First-principles data

Task: estimate the r²SCAN shifted to the HSE06 gap result for Rh3PtNa3O8 (space group R-3m, no. 166).
Answer: index of refraction at 589 nm for light polarized perpendicular to the c-axis 2.54 and refractive index n_c at 589 nm 2.10

Q: What does r²SCAN+rVV10 shifted to the HSE06 gap give for NaCl5 (space group Cm, no. 8)?
A: The refractive index (589 nm, 39° from c) is 1.54, the refractive index for 589 nm light polarised parallel to the b-axis is 1.62 and the index of refraction at 589 nm along a principal axis tilted 45° from a is 2.45.

Q: What does r²SCAN shifted to the HSE06 gap give for SnSmF7 (space group P21/c, no. 14)?
A: The index of refraction at 589 nm almost perpendicular to the ab-plane is 1.46, the refractive index for 589 nm light polarised parallel to the b-axis is 1.46 and the index of refraction at 589 nm along a principal axis tilted 9° from a is 1.47.

Q: What does r²SCAN shifted to the HSE06 gap give for Ga5AgSe8 (space group C2, no. 5)?
A: The refractive index (589 nm, 19° from c) is 2.87, the index of refraction at 589 nm along a principal axis tilted 19° from a is 2.92 and the refractive index for 589 nm light polarised parallel to the b-axis is 2.94.

Task: estimate the r²SCAN shifted to the HSE06 gap result for Cs2CuC2O6 (space group Fdd2, no. 43).
Answer: real part of the refractive index for E ∥ a at 589 nm 1.60, refractive index for 589 nm light polarised parallel to the b-axis 1.77 and refractive index n_c at 589 nm 1.64

Task: estimate the r²SCAN shifted to the HSE06 gap result for Ta2AcCs3O8 (space group P-3m1, no. 164).
Answer: index of refraction at 589 nm for light polarized perpendicular to the c-axis 1.77 and refractive index n_c at 589 nm 1.81

Task: estimate the r²SCAN+U shifted to the HSE06 gap result for NiNa3K3F8 (space group R-3m, no. 166).
Answer: index of refraction at 589 nm for light polarized perpendicular to the c-axis 1.39 and refractive index n_c at 589 nm 1.40

Task: estimate the r²SCAN+rVV10 shifted to the HSE06 gap result for Mg2Cd2O3(OH)2 (space group P-3m1).
Answer: index of refraction at 589 nm for light polarized perpendicular to the c-axis 1.95 and refractive index n_c at 589 nm 1.96

Task: estimate the r²SCAN shifted to the HSE06 gap result for Ac3CuGa2O9 (space group P-3m1).
Answer: index of refraction at 589 nm for light polarized perpendicular to the c-axis 2.71 and refractive index n_c at 589 nm 2.50

Q: What does r²SCAN+rVV10 shifted to the HSE06 gap give for C6H5N3O4 (space group P-1, no. 2)?
A: The index of refraction at 589 nm along a principal axis tilted 20° from a is 1.52, the refractive index (589 nm, 12° from c) is 2.14 and the index of refraction at 16° to the b-axis for a wavelength of 589 nm is 2.40.

Q: What does r²SCAN+rVV10 shifted to the HSE06 gap give for Mn2SCl2 (space group P-3m1, no. 164)?
A: The index of refraction at 589 nm for light polarized perpendicular to the c-axis is 2.17 and the refractive index n_c at 589 nm is 2.10.

Q: What does r²SCAN shifted to the HSE06 gap give for Rb2SnP2O8 (space group P-3, no. 147)?
A: The index of refraction at 589 nm for light polarized perpendicular to the c-axis is 1.59 and the refractive index n_c at 589 nm is 1.60.

Task: estimate the r²SCAN shifted to the HSE06 gap result for Ta3Sr2FrO10 (space group P4/mmm, no. 123).
Answer: index of refraction at 589 nm for light polarized perpendicular to the c-axis 1.99 and refractive index n_c at 589 nm 2.04

Q: What does r²SCAN+rVV10 shifted to the HSE06 gap give for Hg2Sn3S8 (space group C2/m)?
A: The refractive index along a* (λ = 589 nm) is 2.91, the refractive index for 589 nm light polarised parallel to the b-axis is 3.15 and the refractive index n_c at 589 nm is 3.21.

Q: What does r²SCAN shifted to the HSE06 gap give for Nb12O33Se (space group C2, no. 5)?
A: The index of refraction at 589 nm along a principal axis tilted 20° from a is 2.23, the refractive index for 589 nm light polarised parallel to the b-axis is 2.23 and the refractive index (589 nm, 54° from c) is 2.27.

Q: What does r²SCAN+rVV10 shifted to the HSE06 gap give for MgBaGeSe4 (space group P21/m, no. 11)?
A: The refractive index (589 nm, 25° from c) is 2.57, the refractive index for 589 nm light polarised parallel to the b-axis is 2.59 and the index of refraction at 589 nm along a principal axis tilted 40° from a is 2.63.